According to DFT (r2SCAN), RbCuHfS3 (Cmcm) has an E_f of -1.49 eV per atom.
According to DFT (r2SCAN), La2Ni5Cu5 intermetallic (No. 47) has an ε2 at 3 eV excluding the intraband (Drude) term of 9.9 and an ε2 at 5 eV excluding the intraband (Drude) term of 6.9.